Formula; Space group; Method; Result
tetragonal Sr2RhCu3Ga4; P-4m2; DFT (r2SCAN); "convex hull distance ΔE_hull 57 meV per atom; crystal binding energy relative to isolated atoms 3.61 eV per atom; Fermi-level density of states 0.47 per eV per atom; γ_band 11.1 mJ/(mol K²); calculated density 6.62 g/cm³"
YRhSi; Pnma; DFT (r2SCAN); "molar heat capacity at constant volume at 50 K 18.0 J/(mol K); molar heat capacity at constant volume at 100 K 43.2 J/(mol K); molar heat capacity at constant volume at 200 K 63.3 J/(mol K); molar heat capacity at constant volume at 298 K 69.0 J/(mol K); molar heat capacity at constant volume at 600 K 73.2 J/(mol K); molar heat capacity at constant volume at 1000 K 74.4 J/(mol K)"
tetragonal TiPd4Zn2In; P4/mmm; DFT (r2SCAN); "convex hull distance ΔE_hull 48 meV per atom; crystal binding energy relative to isolated atoms 3.86 eV per atom; Fermi-level density of states 0.51 per eV per atom; γ_band 9.52 mJ/(mol K²); calculated density 9.80 g/cm³"
orthorhombic ScNiGe2; Immm; DFT (r2SCAN); "convex hull distance ΔE_hull 17 meV per atom; crystal binding energy relative to isolated atoms 4.73 eV per atom; Fermi-level density of states 0.39 per eV per atom; γ_band 3.68 mJ/(mol K²); calculated density 6.42 g/cm³"
tetragonal Sr6CaMg; I4/mmm; DFT (r2SCAN); "convex hull distance ΔE_hull 52 meV per atom; crystal binding energy relative to isolated atoms 1.80 eV per atom; Fermi-level density of states 0.91 per eV per atom; γ_band 17.12 mJ/(mol K²); calculated density 2.45 g/cm³"
Y2ScGa9; P4/mmm; DFT (r2SCAN); "convex hull distance ΔE_hull 39 meV per atom; crystal binding energy relative to isolated atoms 3.68 eV per atom; Fermi-level density of states 0.42 per eV per atom; γ_band 11.8 mJ/(mol K²); calculated density 6.38 g/cm³"
monoclinic Ba2Pd6AuGe; C2/m; DFT (r2SCAN); "convex hull distance ΔE_hull 28 meV per atom; crystal binding energy relative to isolated atoms 4.18 eV per atom; Fermi-level density of states 0.33 per eV per atom; γ_band 7.7 mJ/(mol K²); calculated density 8.87 g/cm³; DFT+SOC formation energy -0.579 eV per atom"
Ti2CrIr2CuAl2; P-4m2; DFT (r2SCAN); "convex hull distance ΔE_hull 0.0 meV per atom; crystal binding energy relative to isolated atoms 5.52 eV per atom; Fermi-level density of states 0.24 per eV per atom; γ_band 4.56 mJ/(mol K²); calculated density 9.64 g/cm³; DFT+SOC formation energy -0.742 eV per atom"
tetragonal MoWSi4; P4/nmm; PBEsol+DMFT; Sommerfeld constant 0.942 mJ/(mol K²)
triclinic NiCoSe6; P-1; DFT (r2SCAN); "convex hull distance ΔE_hull 104 meV per atom; crystal binding energy relative to isolated atoms 3.21 eV per atom; Fermi-level density of states 0.11 per eV per atom; γ_band 2.08 mJ/(mol K²); calculated density 6.20 g/cm³"
ZrRhIn; P-62m; a learned potential, harmonic, on a structure that the potential relaxed and DFT didn't; "upper edge divided by lower edge of the lowest-frequency gap in the phonon spectrum computed with a machine-learning force field (1 without a gap) 1; vibrational zero-point energy calculated with a machine learning force field 26.4 meV per atom; vibrational entropy at 298 K from a machine-learning potential 110.7 J/(mol K)"
Fe12P5; R32; DFT (r2SCAN); "convex hull distance ΔE_hull 41 meV per atom; crystal binding energy relative to isolated atoms 4.54 eV per atom; Fermi-level density of states 0.43 per eV per atom; γ_band 17.0 mJ/(mol K²); calculated density 7.19 g/cm³"